DFT results

B1 Pd2 (P6_3/mmc)
functional: PBEsol
cell volume: 72.75 Å³
number of atoms in the cell: 6
volume per atom: 12.13 Å³

Ti2PdZn (P4mm)
functional: PBE
cell volume V: 62.74 Å³
number of atoms in the cell: 4

Cr1 S1 (P6_3/mmc)
functional: revTPSS
unit cell volume: 56.14 Å³
number of atoms in the cell: 4

In1 Ni6 Y12 (Im-3)
functional: r2SCAN
unit cell volume: 921.9 Å³
number of formula units Z: 2
volume per atom: 24.26 Å³

Ni4GeSi (P-6m2)
functional: PBE
unit cell volume: 68.96 Å³
number of formula units Z: 1

La2 Ni1 Se6 Zn1 (R-3)
functional: PET-OMAD-S (machine-learned potential)
unit cell volume (hexagonal axes): 652.9 Å³
number of formula units Z: 3

CaPbTi2O6 (P4/mmm)
functional: LDA
unit cell volume: 114.0 Å³
number of formula units Z: 1
volume per atom: 11.40 Å³

Ga1 In2 N5 Y2 (R-3m)
functional: r2SCAN
unit-cell volume (hexagonal axes): 382.5 Å³
number of formula units Z: 3

Ba1 P2 Rh2 (I4/mmm)
functional: PBEsol
cell volume V: 191.5 Å³
number of atoms in the cell: 10

Al3 As1 In3 P5 (Cm)
functional: PET-OMAD-S (machine-learned potential)
volume of the unit cell: 556.6 Å³
number of formula units Z: 2

Ag2 Ba1 S4 Sn1 (I222)
functional: HSE06+D3
conventional cell volume: 381.0 Å³
number of atoms in the cell: 16
volume per atom: 23.81 Å³

Al2 Cu1 Sc3 (P4/mmm)
functional: r2SCAN
cell volume: 111.5 Å³
number of formula units Z: 1

P2 Se1 U3 (C2/m)
functional: r2SCAN
cell volume: 286.0 Å³
number of formula units Z: 2

Bi2 Hg1 Sn1 (P4/mmm)
functional: PBEsol
unit cell volume (4 atoms): 110.7 Å³

S3 W1 (P4/nmm)
functional: optB88-vdW
unit cell volume (Z = 2): 234.9 Å³

Bi1 Te4 Tl5 (C2/m)
functional: r2SCAN
cell volume V (20 atoms): 735.2 Å³